{"formula": "PtRb₂Se₂", "sg": "No. 36", "xc": "r2SCAN+rVV10", "B0 [GPa]": 33}
{"formula": "NbAlO₄", "sg": "No. 15", "xc": "PBEsol", "B0 [GPa]": 233}
{"formula": "B3 BeTe", "case": "-0.8% biaxial strain in the (001) plane", "observed": "unstrained BeTe (F-43m): bulk modulus = 66.8 GPa", "xc": "PBEsol", "B0 [GPa]": 64}
{"formula": "RuCoThB₂", "sg": "No. 15", "xc": "r2SCAN", "B0 [GPa]": 197}
{"formula": "half-Heusler LiCdAs", "sg": "F-43m", "case": "no spin", "xc": "r2SCAN", "B0 [GPa]": 52}
{"formula": "KF", "sg": "Fm-3m", "observed": "bulk modulus = 30.5 GPa (rocksalt, 293 K)", "xc": "PET-OMAD-S (machine-learned potential)", "B0 [GPa]": 31}
{"formula": "NaF", "sg": "No. 109", "observed": "NaF (Fm-3m): bulk modulus = 46.4 GPa (300 K, Birch equation fit, diamond anvil X-ray diffraction)", "xc": "r2SCAN+rVV10", "B0 [GPa]": 55}
{"formula": "HfZrN2", "sg": "C2/m", "xc": "PET-OMAD-S (machine-learned potential)", "B0 [GPa]": 234}